{"formula": "BiAuO2", "sg": "P63/mmc", "xc": "r²SCAN", "E_f [eV atom⁻¹]": -0.7}
{"formula": "diiron arsenide", "sg": "P4/nmm", "xc": "rev-vdW-DF2", "E_f [eV atom⁻¹]": -0.1}
{"formula": "V2PtN", "sg": "Cmcm", "xc": "r²SCAN", "E_f [eV atom⁻¹]": -0.9}
{"formula": "RhSn", "sg": "P-62m", "xc": "r²SCAN", "E_f [eV atom⁻¹]": -0.5}
{"formula": "Nb2Ru3", "sg": "I4/mmm", "xc": "MACE-MPA-0 (machine-learned potential)", "E_f [eV atom⁻¹]": -0.1}
{"formula": "CoRh5Ir4", "sg": "P4/mmm", "xc": "r²SCAN", "E_f [eV atom⁻¹]": 0.0}
{"formula": "Sr2PtAgSn2", "sg": "Pmc21", "xc": "r²SCAN", "E_f [eV atom⁻¹]": -0.7}
{"formula": "NbW3CN3", "sg": "P-6m2", "xc": "r²SCAN", "E_f [eV atom⁻¹]": -0.5}
{"formula": "Sr4Hf3O10", "sg": "Cmce", "xc": "r²SCAN", "E_f [eV atom⁻¹]": -3.6}
{"formula": "high-pressure spodumene (LiAlSi2O6)", "xc": "r²SCAN", "E_f [eV atom⁻¹]": -3.0, "lab value": "LiAlSi2O6 (α-spodumene, C2/c): formation enthalpy = -3053.5 kJ/mol (298.15 K)"}
{"formula": "PdPtTeS", "sg": "P42212", "xc": "HSE", "E_f [eV atom⁻¹]": -0.4}
{"formula": "NiGa2MoO6", "sg": "C2/c", "xc": "r2SCAN+U", "E_f [eV atom⁻¹]": -1.9}
{"formula": "Fe(SO4)2", "sg": "R3", "xc": "r2SCAN+U", "E_f [eV atom⁻¹]": -1.4}
{"formula": "Ta2AsP", "sg": "Cm", "xc": "GGA-PBEsol", "E_f [eV atom⁻¹]": -0.8}
{"formula": "PtZnPb2O6", "sg": "R3", "case": "R3 order with 40% unlike pairs", "xc": "GGA-PBEsol", "E_f [eV atom⁻¹]": -1.0}
{"formula": "IrCu11", "sg": "C2/m", "xc": "r²SCAN", "E_f [eV atom⁻¹]": 0.0}
{"formula": "Ti6Ru7Be", "sg": "R-3", "xc": "r²SCAN", "E_f [eV atom⁻¹]": -0.7}
{"formula": "Ba2CaO3", "sg": "Immm", "xc": "PBEsol+D3(BJ)", "E_f [eV atom⁻¹]": -3.0}
{"formula": "TiNb", "sg": "Pmma", "xc": "r²SCAN", "E_f [eV atom⁻¹]": 0.1}
{"formula": "Pt3Sn2Sb", "sg": "Cmcm", "xc": "r²SCAN", "E_f [eV atom⁻¹]": -0.6}
{"formula": "Al(NO3)2F", "sg": "P-1", "xc": "r2SCAN+rVV10", "E_f [eV atom⁻¹]": -1.2}
{"formula": "CaCoPH", "sg": "R-3m", "xc": "GGA-PBEsol", "E_f [eV atom⁻¹]": -0.7}
{"formula": "La2PdPt4Ga3", "sg": "P-4m2", "xc": "r²SCAN", "E_f [eV atom⁻¹]": -1.0}
{"formula": "Tb(HSeO3)(SeO3)·2H2O", "sg": "P212121", "xc": "r2SCAN+rVV10", "E_f [eV atom⁻¹]": -1.5}
{"formula": "SrPd2Sn4", "sg": "Pnma", "xc": "r²SCAN", "E_f [eV atom⁻¹]": -0.5}
{"formula": "LiIn3", "sg": "I4/mmm", "xc": "r2SCAN+rVV10", "E_f [eV atom⁻¹]": -0.2}
{"formula": "Ba4Sn", "sg": "I4/m", "xc": "PET-OMAD-S (machine-learned potential)", "remark": "doubtful: it relaxed to a cell whose proportions differ from the given one's by over 8%", "E_f [eV atom⁻¹]": -0.3}
{"formula": "Cd3Al2Se6", "sg": "R3", "xc": "GGA-PBEsol", "E_f [eV atom⁻¹]": -0.7}
{"formula": "W2Ni", "sg": "I4/mcm", "xc": "LDA", "remark": "doubtful: it includes the strain energy of another functional's geometry", "E_f [eV atom⁻¹]": 0.1}
{"formula": "barium titanium germanate", "sg": "Cmm2", "xc": "GGA-PBE", "E_f [eV atom⁻¹]": -2.5}
{"formula": "Cs2LiTlBr5", "sg": "Cmc21", "xc": "r2SCAN+rVV10", "E_f [eV atom⁻¹]": -1.5}
{"formula": "YCu9Si2", "sg": "I41/amd", "xc": "r²SCAN", "E_f [eV atom⁻¹]": -0.2}